{"formula": "YBiCo₂Se₅", "sg": "Pm, #6", "xc": "r2SCAN+rVV10", "formation enthalpy [eV per atom]": -0.8}
{"formula": "β-Ga₂O₃/β-(Al₀.₆₂₅Ga₀.₃₇₅)₂O₃ heterostructure, pseudomorphic on β-Ga₂O₃(010)", "xc": "a dielectric-dependent hybrid + spin-orbit coupling", "conduction band discontinuity ΔEc (positive if higher in β-(Al0.625Ga0.375)2O3) [eV]": 1.27, "calculated bandgap of β-Ga₂O₃ [eV]": 5.04, "calculated bandgap of β-(Al0.625Ga0.375)2O3 [eV]": 6.37}
{"formula": "Ba₂SrPd₄Sb₃", "sg": "P4̄m2, #115", "xc": "r2SCAN+rVV10", "interband imaginary permittivity ε″ at 3 eV": 10, "interband imaginary permittivity ε″ at 5 eV": 6.9}
{"formula": "CeNi₂Sn₂", "sg": "P4/nmm, #129", "xc": "r2SCAN meta-GGA", "magnetic moment per atom [μB per atom]": 0.0}
{"formula": "C11H9N3O", "sg": "P-1", "xc": "r2SCAN+rVV10", "hole effective mass at 12° from [11̄1̄] [mₑ]": 5.2, "effective mass of holes at 25° to the a-axis [mₑ]": 16, "effective hole mass along a direction 22 degrees from the crystallographic b axis [mₑ]": 18}
{"formula": "Ag2In3", "sg": "P-3m1", "xc": "r2SCAN meta-GGA", "first-neighbor distance r(Ag–In) [angstrom]": 2.87}
{"formula": "T-YTaO₄", "sg": "I4₁/a, #88", "case": "Y vacancy, under the most favorable growth conditions for the defect", "xc": "r2SCAN with HSE06 band edges", "remark": "further charges may be stable", "formation energy ΔEf with the Fermi level at the center of the bandgap [eV]": 0.90}
{"formula": "Rb3Nb2Br9", "sg": "P63/mmc", "case": "(10-10) surface, ending in Br over half a plane of Rb and 4 Br, from the bulk band edges", "xc": "r2SCAN+rVV10", "surface ionisation energy [eV]": 4.5}